Simulation summary

We ran N12 on Cs2KRbPt2C4 (Cm, No. 8) (remark: doubtful: differences from other cells or methods may come from unequal k-meshes, smearings or other settings) and found that its highest zone-centre vibration of the computed cell is 1888 cm⁻¹.
When Pcca BiGaO3(010) on R3m MoS2(0001) is calculated with r²SCAN+rVV10 with HSE06 band edges, the valence offset (film less substrate) is 0.23 eV and the conduction offset (film less substrate) is 1.76 eV.
When electrons in Tl2O (R-3m) is calculated with HSE06 with spin–orbit coupling, the Seebeck coefficient at 300 K (doping 1e+18 per cm³) is -450 μV/K, the Seebeck coefficient at 300 K (doping 1e+19 per cm³) is -255 μV/K, the Seebeck coefficient at 300 K (doping 1e+20 per cm³) is -91 μV/K and the Seebeck coefficient at 300 K (doping 1e+21 per cm³) is -27 μV/K.
When Cs2MnAlS4 (Fddd, No. 70) is calculated with r²SCAN+rVV10 shifted to the HSE06 gap, the refractive index at long wavelengths is 2.08, the electronic permittivity is 4.34, the refractive index at 589 nm is 2.01, the birefringence at long wavelengths is 0.233, the birefringence at 589 nm is 0.682 and the onset of direct absorption at 1 per μm is 1.33 eV.
When Sc3SnB (Pm-3m, No. 221) is calculated with r2SCAN, the mean on site force constant (Sc) is 126 N/m, the mean on site force constant (Sn) is 73 N/m and the mean on site force constant (B) is 177 N/m.
We ran r2SCAN on CaNi4Zn (P-6m2, No. 187) and found that its resistivity times mean free path along worst axis is 16.7 ×10⁻¹⁶ Ω m² and its spin polarisation of current is 42 %.
When BiAsO4 (I41/amd, No. 141) is calculated with r2SCAN, the quadrupole coupling size (As) is 30.3 MHz, the highest NQR line (As) is 15.2 MHz, the field gradient Vzz (O) is 13.2 ×10²¹ V/m², the field gradient's asymmetry (O) is 0.30, the quadrupole coupling size (O) is 8.18 MHz and the highest NQR line (O) is 2.41 MHz.
When Pd4Cu2Zn (P1, No. 1) is calculated with r2SCAN, the nearest neighbours (Cu–Cu) is 2.38 Å, the nearest neighbours (Cu–Zn) is 2.43 Å, the nearest neighbours (Pd–Zn) is 2.46 Å and the nearest neighbours (Pd–Cu) is 2.48 Å.
When Ga2AlTe3 (C2/m, No. 12) is calculated with G0W0 from HSE06 with spin-orbit coupling, the inversion energy by G0W0 (negative if inverted) is 2.46 eV and the margin of the class by G0W0 is 2.46 eV.
When Mg2Pd2Ga3 (C2/m, No. 12) is calculated with r2SCAN, the absorption of a small sphere in water (400 to 700 nm) is 17 μm²/μm³ and the absorption of a small sphere in water (700 to 1350 nm) is 4.4 μm²/μm³.
We ran HSEsol on Ba2YCu4O8 (Cmmm, No. 65) and found that its bulk modulus is 124 GPa. Experiment gives it a bulk modulus of 112 GPa (powder, X-ray diffraction).
We ran r2SCAN on LaAgGaTaO6 (P21, No. 4) and found that its volume is 12.0 Å³ per atom.